First-principles data

1. CaIn₂Ga₂ (P-3m1, No. 164): optB88-vdW unit cell volume (Z = 1) 128.5 Å³
2. MgLiCuSnS₄ (I-4, No. 82): SevenNet-l3i5 (machine-learned potential) unit-cell volume (16 atoms) 349.2 Å³, volume per atom 21.82 Å³
3. InAl2P2Sb (Imm2): r2SCAN cell volume V (12 atoms) 298.0 Å³
4. α-indium(I) chloride (P2₁3, No. 198): HSE06+D3 unit cell volume (Z = 32) 1784 Å³
5. Ti2RhPtZn2 (P-6m2): OFR2 unit cell volume (Z = 1) 86.37 Å³, volume per atom 14.39 Å³
6. V₂NbN₃ (P-62m, No. 189): PET-OMat-S (machine-learned potential) unit cell volume (12 atoms) 123.1 Å³
7. Ge3STe5 (P3m1): r2SCAN+rVV10 unit-cell volume (Z = 1) 234.7 Å³, volume per atom 26.08 Å³
8. Ni₂AlSb (Pmm2, No. 25): PBE unit cell volume (4 atoms) 60.06 Å³, volume per atom 15.01 Å³
9. Nb₅Te₄ (I4/m, No. 87): r2SCAN+rVV10 volume of the unit cell (18 atoms) 393.3 Å³
10. Ca₂Rh₃As (R-3m, No. 166): BLYP conventional cell volume (hexagonal axes) 342.2 Å³, number of formula units Z 3
11. Tl₂TcBr₄Cl₂ (C2/m, No. 12): r2SCAN+rVV10 cell volume (Z = 2) 509.4 Å³, volume per atom 28.30 Å³
12. CuBeAuGeTe₄ (I-4, No. 82): HSE06+D3 unit cell volume (Z = 2) 407.7 Å³